First-principles data

Crystal, Space group, Functional, Convex hull distance ΔE_hull [meV/atom], Energy of cohesion [eV per atom], ρ_calc [g/cm3], Formation enthalpy with spin-orbit coupling [eV per atom]
Na₈Sb₂Po, Immm, r²SCAN+rVV10, 9, 2.21, 3.44, -0.636